{"formula": "Cs2GeCl6", "sg": "Fm-3m", "xc": "r²SCAN+rVV10", "calculated density [g/cc]": 3.50, "E_compound − E_competing phases [meV per atom]": -62, "energy of cohesion [eV/atom]": 3.24, "observed": "density = 3.45 g/cm³ ((NH4)2PtCl6 type, single crystal)"}
{"formula": "BrGdS", "sg": "R-3m", "xc": "r²SCAN+rVV10", "calculated density [g/cc]": 5.23, "E_compound − E_competing phases [meV per atom]": 61, "energy of cohesion [eV/atom]": 5.17, "observed": "BrGdS (monoclinic, P21/c): density = 5.62 g/cm³ (X-ray density)"}
{"formula": "praseodymium palladium antimonide (PrPdSb2)", "sg": "P4/nmm", "xc": "r²SCAN+rVV10", "calculated density [g/cc]": 8.18, "E_compound − E_competing phases [meV per atom]": 0, "electronic density of states at the Fermi level N(E_F) [per eV per atom]": 0.62}
{"formula": "thallium cadmium bromide (Tl2CdBr4)", "sg": "P21", "xc": "r²SCAN+rVV10", "calculated density [g/cc]": 5.86, "E_compound − E_competing phases [meV per atom]": 54, "energy of cohesion [eV/atom]": 2.67}